Calculated properties

Zn2SeS (Cmmm)
functional: HSE06
calculated least direct gap: 2.89 eV
density: 4.44 g/cm³
energy above competing phases: 50 meV/atom

K$_2$Li$_2$TiSe$_4$ (P2/c, monoclinic)
functional: HSE06
calculated least direct gap: 3.24 eV

Tl$_2$BrCl (Pmn2$_1$, orthorhombic)
functional: HSE06
calculated least direct gap: 3.01 eV

Na$_3$AgTe$_2$ (R$\bar{3}$c, rhombohedral)
functional: HSE06
calculated least direct gap: 2.96 eV

Nd3GaO6 (Cmc21)
functional: HSE06
remark: 4f levels left out
calculated least direct gap: 5.45 eV

Na6Hg5O8 (C2/m)
functional: HSE06
calculated least direct gap: 2.64 eV

P2TeO7 (P21)
functional: HSE06
calculated least direct gap: 5.42 eV

CsNiPdF$_5$ (Imma, orthorhombic)
functional: r²SCAN+U
calculated least direct gap: 1.20 eV

K$_5$TlP$_2$S (Imm2, orthorhombic)
functional: HSE06
calculated least direct gap: 2.21 eV

inverse trirutile Cr$_2$WO$_6$ (P4$_2$/mnm, tetragonal)
functional: HSE06
calculated least direct gap: 3.08 eV

PdSeIBr (P$\bar{1}$, triclinic)
functional: HSE06
calculated least direct gap: 1.53 eV

CsPO2S (P21/c)
functional: HSE06
calculated least direct gap: 5.62 eV

CsSrBr3 (Pnma)
functional: r²SCAN+rVV10
calculated least direct gap: 5.29 eV

CsNiBr$_3$ (P6$_3$/mmc, hexagonal)
functional: HSE06
calculated least direct gap: 3.69 eV

Ba$_2$SnPoO$_6$ (R$\bar{3}$, rhombohedral)
functional: r²SCANh
calculated least direct gap: 3.80 eV
density: 7.53 g/cm³
energy above competing phases: 6 meV/atom

HfSnN2 (P4/nmm)
functional: HSE06
calculated least direct gap: 0.80 eV
density: 8.80 g/cm³
energy above competing phases: 323 meV/atom